Simulation summary

spinel ZnMn2O4
functional: r2SCAN+U
formation energy relative to the convex hull: 0.0 meV atom⁻¹
ρ_calc: 5.24 g/cm³
observed: density 5.2 g/cm³ (hetaerolite)

Sc2Co5GaSi2 in P4/mbm
functional: DFT-r2SCAN
4p orbital population per Ga atom (occupied states): 2.6
barycentre of the filled part of the Ga 4p band referenced to the Fermi energy: -3.44 eV
3p orbital population per Si atom (occupied states): 3.0
barycentre of the filled part of the Si 3p band referenced to the Fermi energy: -4.44 eV

RuCu in Pm-3m
functional: DFT-r2SCAN
average volume per atom: 12.5 A^3/atom

KV(HPO3)2 in Cmc2_1, neutral Va_V defect, V-rich
functional: r2SCAN+U
net magnetic moment change Δμ: -5 μ_B

CeGdS2 in R-3m
functional: DFT-HSE06
computed electronic band gap: 0.00 eV

La3YSe6 in P2_1/c
functional: r2SCAN+rVV10
formation energy: -2.25 eV per atom

TiC(100)/monolayer TiS3 junction
functional: r2SCAN+rVV10
unrelaxed work of separation W_sep: 0.511 J m-2
interlayer distance: 3.088 Å
contact work function: 4.621 eV
vacuum level shift on adding the 2D layer: 0.341 eV

NaErO2 in C2/c, C_O defect, site 8f at 0.21 0.44 0.21
functional: r2SCAN with HSE06 band edges
number of unpaired electrons per defect of charge +4: 0.00
number of unpaired electrons per defect of charge +3: 1
number of unpaired electrons per defect of charge +2: 0.00
number of unpaired electrons per defect of charge 0: 2
number of unpaired electrons per defect of charge -1: 1
number of unpaired electrons per defect of charge -2: 0.00